DFT results

* rhombohedral Rb3Be2F8 [R-3m, No. 166]: DFT (r2SCAN) bandwidth of hyperbolic dispersion 0.00 eV, ⟨ε2^inter⟩ (800–2500 nm) 0.79
* Li2SnSiS4 [I-42m], carriers: holes: HSE06 with spin-orbit coupling where it matters, at 300 K HSE06 hole DOS mass 1.80 mₑ
* Zr2Ga2Al [Fdd2]: DFT (r2SCAN) interband ε2 at 0.5 eV 45, interband ε2 at 0.75 eV 31, interband ε2 at 1 eV 24, interband ε2 at 1.25 eV 24, interband ε2 at 1.5 eV 24, interband ε2 at 2 eV 20
* orthorhombic CaZnO2 [Pnma, No. 62], neutral vacancy on the oxygen sublattice (V_O) (6-fold site), 32-atom cell: DFT (r2SCAN) maximum host-atom displacement 0.629 Å